First-principles data

- Pd₃Ta₂ [No. 139], W_Ta center, 1 out of 10: r²SCAN DOS within ~0.4 eV of E_F 0.649 states/eV per atom